When Ba4NTe2 (I4/mmm) is calculated with r2SCAN+rVV10, the Bader volume averaged over Ba sites is 30.1 Å3, the Bader volume averaged over N sites is 18.8 Å3 and the Bader volume averaged over Te sites is 57.7 Å3.